First-principles data

Task: estimate the r2SCAN meta-GGA result for Co1 Na5 O2 Te1 (P4/mmm, tetragonal).
Answer: Co 3d electron count per atom (filled states) 7.5, normalized first moment of the occupied Co 3d projected density of states about the VBM -1.80 eV, O 2p electron count per atom (filled states) 5.2, normalized first moment of the occupied O 2p projected density of states about the VBM -3.90 eV, Te 5s electron count per atom (filled states) 1.8 and normalized first moment of the occupied Te 5s projected density of states about the VBM -10.68 eV

Task: estimate the revTPSS result for Ir1 La1 Si1 (P213, cubic).
Answer: calculated band gap Eg 0.00 eV
Experiment gives it a band gap of 0 eV (Ir1 La1 Si1 (ZrOS) type, a metal, no gap).

Task: estimate the r2SCAN and HSE06 result for double perovskite NaLa2RuO6.
Answer: low-frequency dielectric constant 21.1

Q: What does HSE06 + spin-orbit coupling give for the junction between CdS and In0.25Al0.75As, strained to InP (110)?
A: The valence band offset ΔEv (positive if lower in In0.25Al0.75As) is -1.222 eV, the calculated Eg(CdS) is 2.087 eV and the calculated Eg(In0.25Al0.75As) is 1.713 eV.